Simulation summary

r²SCAN+SOC predicts that orthorhombic RbH2SI [Pmma, orthorhombic] has a cell volume V of 332.8 Å³ and a number of formula units Z of 2.
DFT-PBEsol gives trigonal CsPdO6I [P312, trigonal] a cell volume V (9 atoms) of 156.2 Å³ and a volume per atom of 17.36 Å³.
DFT-PBEsol gives tetragonal LuCr2Ga2 [I4/mmm, tetragonal] a cell volume V (Z = 2) of 161.0 Å³.
rev-vdW-DF2 predicts that rhombohedral Ti2InN [R-3m, rhombohedral] has a cell volume V (hexagonal axes) of 174.7 Å³ and a number of atoms in the cell of 12.
DFT-PBE predicts that monoclinic ZnAl2SnN4 [Pm, monoclinic] has a cell volume V of 98.73 Å³ and a number of atoms in the cell of 8.
r²SCAN+rVV10 gives ZrSeS2 [P21/m] a cell volume V (Z = 2) of 178.2 Å³ and a volume per atom of 22.28 Å³.
r²SCAN+rVV10 gives tetragonal BaIn2Te4 [I4/m, tetragonal] a cell volume V (Z = 2) of 527.2 Å³.
r²SCAN+SOC gives trigonal InCdBiCl6 [P312, trigonal] a cell volume V (9 atoms) of 287.3 Å³ and a volume per atom of 31.92 Å³.
SevenNet-0 (machine-learned potential) gives trigonal La5YO9 [P3m1, trigonal] a cell volume V (Z = 1) of 242.5 Å³.
r²SCAN+U predicts that monoclinic CuMgV2O6 [P21/c, monoclinic] has a cell volume V (40 atoms) of 439.6 Å³.
DFT-PBEsol predicts that CaMgPd6 [P4/mmm] has a cell volume V of 126.0 Å³ and a number of atoms in the cell of 8.
hybrid DFT (HSE06) predicts that tetragonal Co5Al4Sn [P4/mmm, tetragonal] (remark: doubtful: the cells may be in different spin or electronic states, so their differences needn't come from the stated change) has a cell volume V of 118.0 Å³ and a number of atoms in the cell of 10.
GFN1-xTB (tight binding) predicts that trigonal Sn2SiGe3 [P3m1, trigonal] has a cell volume V (Z = 1) of 158.2 Å³.
DFT (r2SCAN) gives GdIn3O6 [Ia-3] a cell volume V of 1104 Å³ and a number of atoms in the cell of 80.
PET-OMat-S (machine-learned potential) gives monoclinic Sc2AlGaN4 [Cm, monoclinic] a cell volume V of 166.7 Å³ and a number of atoms in the cell of 16.
DFT-PBEsol gives tetragonal Pt5PbP [P4/mmm, tetragonal] a cell volume V (7 atoms) of 113.1 Å³.